Calculated properties

| Compound | Symmetry | Case | Theory | Result |
|---|---|---|---|---|
| Ag2BBaS4 | I-42m, no. 121 | - | r2SCAN | color coordinate L* 39; a* (CIELAB colour) 1; CIE 1976 b* coordinate -16; colour coordinate C* (CIELAB) 16 |
| AgCaGe2 | Pnma, no. 62 | - | r2SCAN | incompressibility 61 GPa |
| FeCH3PO3·H2O | P21 | - | r²SCAN+rVV10 | modulus of elasticity in shear 10.1 GPa; modulus of elasticity in tension 26.6 GPa; Poisson's ratio 0.31; density 2.41 g/cm3; hydrostatic bulk modulus 19.4 GPa; elastic anisotropy index Aᵁ 4.1 |
| Mn6O | P-31m, no. 162 | -2.25% uniaxial strain along [11-20], other dimensions held | r2SCAN | density of electronic states g(E) within roughly 0.2 eV on either side of the Fermi level 1.020 states/eV per atom; strain energy 7.320 meV/atom; uniaxial stress (tension positive) -10.40 GPa |
| InLiO4Pt | Imma, no. 74 | - | r²SCAN shifted to the HSE06 gap | long-wavelength limit of the optical refractive index n∞ 2.09; electronic dielectric constant 4.38; refractive index n (λ = 589 nm) 2.15; optical birefringence (λ → ∞) 0.140; birefringence (λ = 589 nm) 0.157; Abbe value 25 |
| cubic Cu(100) with a cubic Co(100) overlayer, fit 2 | - | - | r²SCAN+rVV10 | ideal work of separation 4.38 J/m²; shortest nearest-neighbor distance across the interface 2.53 Å; Φ(Co) − Φ(Cu) -0.143 eV |
| GaIn5Sn2 | Pbam, no. 55 | - | r2SCAN | abs. cross section per particle volume (small sphere in water, 400–700 nm) 3.6 μm²/μm³; abs. cross section per particle volume (small sphere in water, 700–1350 nm) 0.92 μm²/μm³ |
| black P | Cmce | P 2p core level, reference: CoP, in space group 62 | r2SCAN | Fermi-referenced EB 129.98 eV; ΔBE 0.48 eV; initial-state core-level shift -0.11 eV; final-state contribution to the core-level shift 0.58 eV |
| GeHf2Ni | P21/m, no. 11 | - | r2SCAN | unscreened intraband plasma energy 3.64 eV; lowest unscreened intraband plasma energy over electric-field directions 2.92 eV; energy of the lowest plasmon mode 17.70 eV; LSPR quality factor −ε′/ε″ (λ = 633 nm) 0.08; solar absorptance αs (opaque) 46 %; visible light transmittance of a 10 nm film 35 % |
| Cl5Cs2Tl | I4mm, no. 107 | +1.5% uniaxial strain along [110], other dimensions held | HSE06 | average nearest-neighbor distance 2.803 Å; minimum first-shell distance around Cl 2.455 Å; distance from Cl to its farthest first-shell neighbor 2.560 Å |
| Ag2O4SiZn | I-42m, no. 121 | - | r²SCAN+D3(BJ)-ATM | lowest q = 0 optical phonon frequency ν_opt (minus sign if imaginary) 25.21 cm-1 |
| Ge2La3Ni | Pnma, no. 62 | - | r2SCAN | largest atom-resolved magnetic moment 0.11 μB; saturation magnetic polarisation Js 0.07 T; modulus of the electron spin polarization P(EF) 51 %; E(lowest non-FM order) − E(FM) 15 meV per magnetic atom |